Computed values

BiCuO3Sr (#63) by SevenNet-l3i5 (machine-learned potential) -> volume of the unit cell 388.0 Å³, number of atoms in the cell 24
Nb3Si2Zr (#42) by r2SCAN meta-GGA -> cell volume (24 atoms) 406.3 Å³
BaCa2O6Se (#148) by PBE0 -> unit cell volume (hexagonal axes, 30 atoms) 424.2 Å³
Cl2HK (#58) by r2SCAN+rVV10 -> unit cell volume 217.4 Å³, number of atoms in the cell 8
CuIr (#187) by DFT (PBE) -> unit cell volume 27.14 Å³, number of formula units Z 1
zinc-blende GaAs (F-43m) by r2SCAN meta-GGA -> conventional cell volume (Z = 4) 181.9 Å³
Ag2O4ScY (#162) by r2SCAN meta-GGA -> unit-cell volume (24 atoms) 361.9 Å³
Ti3SnO (Cmcm) by r2SCAN meta-GGA -> cell volume 296.2 Å³, number of formula units Z 4
NiRh3 (#187) by r2SCAN+rVV10 (remark: not the ground state; doubtful) -> volume of the conventional unit cell 51.72 Å³, number of formula units Z 1
Mo3TaW4 (#65) by DFT (PBEsol) -> unit cell volume (16 atoms) 252.0 Å³, volume per atom 15.75 Å³
Ca3Si5 (#189) by mBEEF -> conventional cell volume 181.3 Å³, number of formula units Z 1, volume per atom 22.67 Å³
Si3Sn (#63) by DFT-LDA -> unit cell volume 359.3 Å³, number of formula units Z 4
lithium zinc antimonide (LiZnSb) (#216) by r2SCAN+rVV10 -> unit cell volume (12 atoms) 240.8 Å³
Cu2Co(AsO4)2 (P-1) by r2SCAN+U -> unit cell volume (Z = 1) 154.7 Å³
Y2Cu2Zn (Immm) by r2SCAN+rVV10 -> unit-cell volume 192.9 Å³, number of formula units Z 2, volume per atom 19.29 Å³
C6GaSiSr2 (#187) by r2SCAN meta-GGA -> cell volume 151.4 Å³, number of atoms in the cell 10, volume per atom 15.14 Å³
HoVO4 (I41/amd) by DFT (PBEsol) -> volume of the unit cell (Z = 4) 311.0 Å³
Nb2MoNi (P4/mmm) by r2SCAN-L -> unit cell volume (4 atoms) 62.76 Å³
AlCuS4Zn2 (#121) by DFT-LDA -> cell volume (16 atoms) 290.7 Å³
Ag2Au3Sn (P1) by r2SCAN meta-GGA -> unit-cell volume 109.8 Å³, number of atoms in the cell 6
Li2PuMo2O10 (P-1) by r2SCAN+U -> unit cell volume (Z = 1) 226.1 Å³
rhombohedral Ba2BiO6Ta by MACE-MPA-0 (machine-learned potential) -> conventional cell volume (hexagonal axes) 489.7 Å³, number of atoms in the cell 30
CaO (F-43m) by DFT-LDA -> unit cell volume 134.0 Å³, number of atoms in the cell 8, volume per atom 16.75 Å³
NbW (#129) by vdW-DF3-opt2 -> cell volume V (4 atoms) 66.79 Å³
B2In2Rh6Sn3 (#189) by r2SCAN meta-GGA -> unit-cell volume (Z = 1) 211.0 Å³
K2NbO6Sb (#225) by r2SCAN meta-GGA -> conventional cell volume 503.6 Å³, number of atoms in the cell 40
UAl3 (Pm-3m) by r2SCAN+D4 -> cell volume V 77.92 Å³, number of atoms in the cell 4
BeC2CaO6 (#81) by HSE06 hybrid DFT -> unit cell volume (10 atoms) 140.5 Å³
InO4SrV (#107) by PET-OMat-S (machine-learned potential) -> cell volume 187.4 Å³, number of formula units Z 2
Hf2Nb2VN5 (I4/mmm) by DFT (PBEsol) -> cell volume V (Z = 2) 210.6 Å³
yttrium oxytelluride (Y2O2Te) (#139) by r2SCANh -> volume of the unit cell 191.1 Å³, number of atoms in the cell 10
Cu4ZnS3 (C2) by r2SCAN meta-GGA -> volume of the conventional unit cell 255.5 Å³, number of formula units Z 2, volume per atom 15.97 Å³